{"formula": "Nb2AlC", "sg": "R-3m", "case": "+3% biaxial strain in the (0001) plane", "xc": "DFT-r2SCAN", "strain normal to the (0001) plane [%]": -2.300}
{"formula": "GaAlSeS", "sg": "P3m1", "case": "-1% biaxial strain in the (0001) plane", "xc": "r2SCAN+D3(BJ)", "strain normal to the (0001) plane [%]": 0.663}